DFT-r2SCAN gives Ba₆PtTi₅O₁₈ (P3m1) a Cv (T = 50 K) of 114 J/(mol K), a Cv (T = 100 K) of 276 J/(mol K), a Cv (T = 200 K) of 495 J/(mol K), a Cv (T = 298 K) of 600 J/(mol K), a Cv (T = 600 K) of 702 J/(mol K) and a Cv (T = 1000 K) of 732 J/(mol K).
DFT-r2SCAN gives CaIrGa₄ (Cmcm) a convex hull distance ΔE_hull of 76 meV per atom, a cohesive energy per atom of 3.95 eV atom⁻¹, a total density of states (TDOS) at EF of 0.36 per eV per atom, a band value of the electronic specific heat coefficient of 5.04 mJ/(mol K²), a D_calc of 7.74 g/cm3 and a formation energy with SOC of -0.515 eV atom⁻¹.
r2SCAN, harmonic, at constant volume gives Y₃Hf₂N₅ (R3̄m) a Cv (r2SCAN, harmonic, T = 298 K) of 201 J/(mol K).
DFT-r2SCAN gives Li₄MnPu₃Se₈ (R3̄m) a convex hull distance ΔE_hull of 7 meV per atom, a cohesive energy per atom of 4.04 eV atom⁻¹, a total density of states (TDOS) at EF of 0.53 per eV per atom, a band value of the electronic specific heat coefficient of 20.0 mJ/(mol K²), a D_calc of 6.49 g/cm3 and a formation energy with SOC of -1.569 eV atom⁻¹.
DFT-r2SCAN gives Rb₂Hf₃OF₁₂ (R3̄m) a Cv (T = 50 K) of 83 J/(mol K), a Cv (T = 100 K) of 189 J/(mol K), a Cv (T = 200 K) of 320 J/(mol K), a Cv (T = 298 K) of 378 J/(mol K), a Cv (T = 600 K) of 428 J/(mol K) and a Cv (T = 1000 K) of 441 J/(mol K).
DFT-r2SCAN gives Mg₂Rh₅GeB₂ (P4/mbm) a convex hull distance ΔE_hull of 0.0 meV per atom, a cohesive energy per atom of 5.37 eV atom⁻¹, a total density of states (TDOS) at EF of 0.19 per eV per atom, a band value of the electronic specific heat coefficient of 4.5 mJ/(mol K²) and a D_calc of 8.62 g/cm3.
DFT-r2SCAN gives Ni₃Sn co-doped with Au (7 of 18 Ni sites) and Sb (3 of 6 Sn sites) (remark: it fails the test of stability) a volume change relative to the constituent elements of -11.2 %, a heat of formation of -0.00862 eV/atom and a ΔE vs. competing phases of 0.13 eV/atom.
r2SCAN, harmonic gives Ca₂Ga₂S₅ (Pbca) a first phonon band gap edge ratio from r2SCAN (upper/lower, 1 when there is no gap) of 1.06, a r2SCAN ZPE of 38.7 meV per atom and a vibrational contribution to the entropy at 298 K using the r²SCAN functional of 268.2 J/(mol K).
r2SCAN+rVV10 predicts that As2SO6 (P21212) has a Cv (T = 50 K) of 36.0 J/(mol K), a Cv (T = 100 K) of 72.0 J/(mol K), a Cv (T = 200 K) of 122.4 J/(mol K), a Cv (T = 298 K) of 153.9 J/(mol K), a Cv (T = 600 K) of 197.1 J/(mol K) and a Cv (T = 1000 K) of 213.3 J/(mol K).
PBEsol+DMFT predicts that BaSr₂RuSb₂O₆ (P3m1) (biaxial ε∥ = +1%, (0001) plane) has a Sommerfeld parameter γ of 8.26 mJ/(mol K²).
DFT-r2SCAN predicts that Fe2Ni5Pd2 (C2/m) has a convex hull distance ΔE_hull of 69 meV per atom, a cohesive energy per atom of 4.60 eV atom⁻¹, a total density of states (TDOS) at EF of 0.67 per eV per atom, a band value of the electronic specific heat coefficient of 14.22 mJ/(mol K²) and a D_calc of 9.57 g/cm3.
PBEsol+DMFT gives ThCr2Si2-type SmCo₂Si₂ a Sommerfeld parameter γ of 7.495 mJ/(mol K²).
In the lab, Zn2SiO4 (R-3) shows a heat capacity of 29.48 cal/(mol K) (single crystal, 298.15 K). DFT-r2SCAN gives Zn2SiO4 (Pbca) a Cv (T = 50 K) of 20.3 J/(mol K), a Cv (T = 100 K) of 52.5 J/(mol K), a Cv (T = 200 K) of 96.6 J/(mol K), a Cv (T = 298 K) of 122.5 J/(mol K), a Cv (T = 600 K) of 156.1 J/(mol K) and a Cv (T = 1000 K) of 167.3 J/(mol K).
DFT-r2SCAN gives BaAu₃Al₂ (Cmcm) a convex hull distance ΔE_hull of 0.0 meV per atom, a cohesive energy per atom of 3.97 eV atom⁻¹, a total density of states (TDOS) at EF of 0.46 per eV per atom, a band value of the electronic specific heat coefficient of 6.54 mJ/(mol K²), a D_calc of 9.96 g/cm3 and a formation energy with SOC of -0.744 eV atom⁻¹.
PBEsol+DMFT gives the (110) surface of VWFe2 (P4/mmm) (3.9 Å film) a Sommerfeld parameter γ of 18.288 mJ/(mol K²).
DFT-r2SCAN gives ZrNbFe₄ (P3̄m1) a convex hull distance ΔE_hull of 13 meV per atom, a cohesive energy per atom of 5.23 eV atom⁻¹, a total density of states (TDOS) at EF of 0.74 per eV per atom, a band value of the electronic specific heat coefficient of 10.44 mJ/(mol K²) and a D_calc of 7.86 g/cm3.
PBEsol+DMFT predicts that Sc₂RuRhCo₄C₂ (I4/mmm) has a Sommerfeld parameter γ of 31.10 mJ/(mol K²).
r2SCAN+rVV10 predicts that lithium ditellurite (Li₂Te₂O₅) (P2₁/c) has a Cv (T = 50 K) of 31.5 J/(mol K), a Cv (T = 100 K) of 72.9 J/(mol K), a Cv (T = 200 K) of 136.8 J/(mol K), a Cv (T = 298 K) of 171.9 J/(mol K), a Cv (T = 600 K) of 207.9 J/(mol K) and a Cv (T = 1000 K) of 217.8 J/(mol K).
DFT-r2SCAN predicts that SrTi₂Ir₂ (I4/mmm) has a convex hull distance ΔE_hull of 39 meV per atom, a cohesive energy per atom of 5.81 eV atom⁻¹, a total density of states (TDOS) at EF of 0.86 per eV per atom, a band value of the electronic specific heat coefficient of 10.15 mJ/(mol K²), a D_calc of 9.34 g/cm3 and a formation energy with SOC of -0.727 eV atom⁻¹.
DFT-r2SCAN predicts that Ba₂AlGe₂ (C2/m) has a convex hull distance ΔE_hull of 51 meV per atom, a cohesive energy per atom of 3.67 eV atom⁻¹, a total density of states (TDOS) at EF of 0.44 per eV per atom, a band value of the electronic specific heat coefficient of 5.15 mJ/(mol K²) and a D_calc of 4.78 g/cm3.
DFT-r2SCAN predicts that NiCoAsO₆ (P3̄1c) has a convex hull distance ΔE_hull of 60 meV per atom, a cohesive energy per atom of 4.37 eV atom⁻¹, a total density of states (TDOS) at EF of 0.50 per eV per atom, a band value of the electronic specific heat coefficient of 10.71 mJ/(mol K²) and a D_calc of 5.75 g/cm3.
DFT-r2SCAN gives CoNi₂Ga₄ (I4/mmm) a convex hull distance ΔE_hull of 84 meV per atom, a cohesive energy per atom of 3.90 eV atom⁻¹, a total density of states (TDOS) at EF of 0.40 per eV per atom, a band value of the electronic specific heat coefficient of 6.58 mJ/(mol K²) and a D_calc of 8.19 g/cm3.
DFT-r2SCAN gives InScO₃ (R3c) a standard entropy at 298.15 K of 93.40 J/(mol K).
DFT-r2SCAN predicts that Zr₃Ti₃N (Fd3̄m) has a convex hull distance ΔE_hull of 106 meV per atom, a cohesive energy per atom of 5.66 eV atom⁻¹, a total density of states (TDOS) at EF of 0.77 per eV per atom, a band value of the electronic specific heat coefficient of 12.67 mJ/(mol K²) and a D_calc of 5.83 g/cm3.